We ran r2SCAN+D3(BJ) on rhombohedral BiSbTe₃ (R3m) and found that its cell volume (hexagonal axes, Z = 3) is 505.6 Å³.

When Al2Te2ClI (P1) is calculated with rev-vdW-DF2, the unit cell volume is 205.6 Å³ and the number of formula units Z is 1.

When cubic BiAg₃Se₄ (P4̄3m) is calculated with DFT-PBEsol, the cell volume V (Z = 1) is 218.7 Å³.

We ran Stillinger-Weber (force field) on rhombohedral Zn₄CdSe₅ (R3m) and found that its cell volume V (hexagonal axes) is 710.8 Å³ and its number of formula units Z is 3.

When orthorhombic InTl₃La₆ (Pmm2) is calculated with HISS (remark: doubtful: it relaxed to a cell whose proportions differ from the given one's by over 8%), the volume of the unit cell is 335.1 Å³ and the number of formula units Z is 1.

When FeCoPt2 (Pmm2) is calculated with EAM (force field), the unit cell volume (8 atoms) is 103.0 Å³.

We ran DFT-HSE06 on KMn15S15Cl (R3m) and found that its cell volume V (hexagonal axes, 96 atoms) is 1756 Å³ and its volume per atom is 18.29 Å³.

When Cs2SnGeBr3Cl3 (Pmmm) is calculated with DFT-PBEsol, the cell volume is 329.9 Å³ and the number of atoms in the cell is 10.

When GdCu2 (Imma) is calculated with DFT-r2SCAN, the conventional cell volume (12 atoms) is 215.0 Å³.

When hexagonal GaBNP (P6̄m2) is calculated with DFT (LDA), the cell volume is 59.80 Å³ and the number of formula units Z is 1.

When bcc Rb is calculated with rev-vdW-DF2, the unit cell volume is 170.7 Å³ and the number of atoms in the cell is 2.

We ran r2SCAN+rVV10 on monoclinic SnCl₄ (P2₁/c) and found that its volume of the unit cell (Z = 4) is 596.2 Å³.

We ran DFT-PBE on trigonal TlBaSiH (P3m1) and found that its unit cell volume (4 atoms) is 97.98 Å³ and its volume per atom is 24.50 Å³.

When tetragonal CrCs₂ClBr₅ (I4mm) is calculated with PET-OMat-S (machine-learned potential), the unit cell volume is 646.0 Å³, the number of atoms in the cell is 18 and the volume per atom is 35.89 Å³.

When Zr3Al (Pm-3m) is calculated with DFT-PBE, the volume of the conventional unit cell is 84.04 Å³ and the number of formula units Z is 1.

We ran optB86b-vdW on cubic AuNb₃ (Pm3̄n) and found that its cell volume V is 141.0 Å³ and its number of atoms in the cell is 8.

When tetragonal Fe₈Pd (I4/mmm) is calculated with DFT-HSE06, the volume of the unit cell is 227.9 Å³, the number of atoms in the cell is 18 and the volume per atom is 12.66 Å³.

We ran EAM (force field) on monoclinic AgTi₂ (P2/m) and found that its unit-cell volume is 107.5 Å³, its number of formula units Z is 2 and its volume per atom is 17.91 Å³.

We ran DFT-HSE06 on tetragonal PbCs₂I₂Cl₂ (I4/mmm) and found that its volume of the unit cell (Z = 2) is 631.7 Å³ and its volume per atom is 45.12 Å³.

When orthorhombic CaB₂S₄ (Cccm) is calculated with MACE-MPA-0 (machine-learned potential), the volume of the conventional unit cell is 507.7 Å³ and the number of formula units Z is 4.

When rhombohedral TiSiC₂ (R3m) is calculated with PET-MAD-S 1.6+D3(BJ) (machine-learned potential), the unit cell volume (hexagonal axes, Z = 3) is 138.5 Å³ and the volume per atom is 11.54 Å³.

We ran r2SCAN+rVV10 on triclinic SnAg₂SrSeS₃ (P1) and found that its cell volume (Z = 1) is 193.5 Å³ and its volume per atom is 24.19 Å³.

When Fe4NiIn2 (C2/m) is calculated with DFT-PBEsol, the conventional cell volume is 187.7 Å³, the number of formula units Z is 2 and the volume per atom is 13.40 Å³.

We ran WC on YCo2B2 (I4/mmm) and found that its unit cell volume is 114.9 Å³ and its number of atoms in the cell is 10.

We ran DFT-r2SCAN on orthorhombic Cu₂Ni₃LaAs₃ (Cmcm) and found that its volume of the unit cell (36 atoms) is 552.6 Å³ and its volume per atom is 15.35 Å³.

When triclinic WCrMo₈ (P1̄) is calculated with DFT-r2SCAN, the unit-cell volume (Z = 1) is 152.8 Å³.

When hexagonal WZrN₂ (P6̄) is calculated with DFT-PBEsol, the unit cell volume (Z = 3) is 138.9 Å³.

When rhombohedral SnSr₂I₆ (R3̄m) is calculated with HSE06+D3, the volume of the unit cell (hexagonal axes) is 1237 Å³ and the number of formula units Z is 3.

When monoclinic AlGaInScN₄ (Pm) is calculated with rSCAN, the cell volume is 103.1 Å³, the number of atoms in the cell is 8 and the volume per atom is 12.89 Å³.

When orthorhombic SbSF (Pnma) is calculated with SCAN+rVV10, the volume of the conventional unit cell is 220.7 Å³ and the number of atoms in the cell is 12.

When hexagonal Mg₂CaS₃O₁₂ (P6₃/m) is calculated with SevenNet-l3i5 (machine-learned potential), the cell volume V (36 atoms) is 468.4 Å³ and the volume per atom is 13.01 Å³.

We ran PET-OMat-S+D3(BJ) (machine-learned potential) on triclinic AsCl₂Br (P1) and found that its unit cell volume (Z = 1) is 125.4 Å³.